Simulation summary

Task: estimate the PBEsol result for P1 Pd1 Sr1 (space group P63/mmc).
Answer: lowest zone-centre optic mode frequency (negative when imaginary) 74.48 cm⁻¹, ab-plane electron-phonon resistivity at room temperature 20.02 μΩ cm, λ_e-ph 0.514 and electron mean free path (EMFP) at room temperature 5.742 nm

Q: What does PET-OMat-S (machine-learned potential) give for Ga3 N6 Sc2 Y1 (space group P-3m1)?
A: The lowest zone-centre optic mode frequency (negative when imaginary) is -135.7 cm⁻¹.

Task: estimate the PET-OMat-S (machine-learned potential) result for C1 Ga1 Mn2 (space group P63/mmc) (lattice parameters set to Mo2GaC values).
Answer: lowest zone-centre optic mode frequency (negative when imaginary) 49.93 cm⁻¹

Task: estimate the PBEsol result for NaCaCdInBr6 (space group R3).
Answer: lowest zone-centre optic mode frequency (negative when imaginary) 39.46 cm⁻¹, average electronic part of the relative permittivity 3.978, mean long-wavelength refractive index 1.994 and signed birefringence (n_ε − n_ω) -0.046

Q: What does MACE-MPA-0 (machine-learned potential) give for Al1 Cd1 Ga1 Na2 Se8 Zn3 (space group P1)?
A: The lowest zone-centre optic mode frequency (negative when imaginary) is 39.80 cm⁻¹.

Q: What does PBEsol+D3(BJ) give for beryllium sulfide (space group P-3m1) (biaxially strained by -3% in the (0001) plane)?
A: The lowest zone-centre optic mode frequency (negative when imaginary) is 172.9 cm⁻¹.

Task: estimate the PBEsol result for Cd1 Cl3 Li1 (space group Pm-3m).
Answer: lowest zone-centre optic mode frequency (negative when imaginary) -184.3 cm⁻¹

Q: What does PBEsol give for lead(IV) sulfide (space group Fd-3m) (lattice parameters set to SnS2 values)?
A: The lowest zone-centre optic mode frequency (negative when imaginary) is 12.32 cm⁻¹.